{"compound": "Rb2CeTbSe4 (rubidium cerium terbium selenide)", "space_group": "P2/m, No. 10", "method": "r2SCAN+rVV10", "electron density of states mass [m_e]": 1.2, "effective density of conduction states at 300 K [per cm³]": 3.3e+19, "distance to the next conduction band of its spin [eV]": 0.00, "distance to the conduction bottom of the other spin [eV]": 0.07, "hole density of states mass [m_e]": 16, "effective density of valence states at 300 K [per cm³]": 1.5e+21}
{"compound": "Ag4SiS4", "space_group": "C2, No. 5", "method": "r2SCAN", "electron density of states mass [m_e]": 0.32, "effective density of conduction states at 300 K [per cm³]": 4.5e+18, "distance to the next conduction band [eV]": 1.78, "hole mass [m_e]": 1.5, "hole density of states mass [m_e]": 4.4, "effective density of valence states at 300 K [per cm³]": 2.3e+20}
{"compound": "Ta2MoO6 (tantalum molybdenum oxide)", "space_group": "P4_2/mnm, No. 136", "method": "r2SCAN+U", "electron density of states mass [m_e]": 1.7, "effective density of conduction states at 300 K [per cm³]": 5.7e+19, "distance to the next conduction band of its spin [eV]": 0.66, "hole mass [m_e]": 1.7, "hole density of states mass [m_e]": 7.1, "effective density of valence states at 300 K [per cm³]": 4.7e+20}
{"compound": "chromium(III) sulfate", "space_group": "P2_1/c, No. 14", "method": "r2SCAN+U", "electron density of states mass [m_e]": 6.8, "effective density of conduction states at 300 K [per cm³]": 4.5e+20, "distance to the next conduction band of its spin [eV]": 0.00, "hole mass [m_e]": 31, "hole density of states mass [m_e]": 19, "effective density of valence states at 300 K [per cm³]": 2e+21}
{"compound": "Na5PS4Cl2", "space_group": "Amm2, No. 38", "method": "r2SCAN", "electron density of states mass [m_e]": 2.1, "effective density of conduction states at 300 K [per cm³]": 7.4e+19, "distance to the next conduction band [eV]": 1.23, "hole mass [m_e]": 1.8, "hole density of states mass [m_e]": 2.8, "effective density of valence states at 300 K [per cm³]": 1.2e+20}
{"compound": "ZnTeO4", "space_group": "P2/c, No. 13", "method": "r2SCAN", "electron density of states mass [m_e]": 0.27, "effective density of conduction states at 300 K [per cm³]": 3.6e+18, "distance to the next conduction band [eV]": 2.97, "hole mass [m_e]": 2.4, "hole density of states mass [m_e]": 3.1, "effective density of valence states at 300 K [per cm³]": 1.4e+20}
{"compound": "SrYAgTe3 (strontium yttrium silver telluride)", "space_group": "P2_1/m, No. 11", "method": "r2SCAN+rVV10", "electron density of states mass [m_e]": 0.61, "effective density of conduction states at 300 K [per cm³]": 1.2e+19, "distance to the next conduction band [eV]": 0.36, "hole mass [m_e]": 0.58, "hole density of states mass [m_e]": 0.97, "effective density of valence states at 300 K [per cm³]": 2.4e+19}
{"compound": "Eu(OH)At", "space_group": "Pnma", "method": "r2SCAN", "electron density of states mass [m_e]": 0.16, "effective density of conduction states at 300 K [per cm³]": 1.6e+18, "distance to the next conduction band of its spin [eV]": 0.72, "distance to the conduction bottom of the other spin [eV]": 0.36, "hole density of states mass [m_e]": 37, "effective density of valence states at 300 K [per cm³]": 5.6e+21}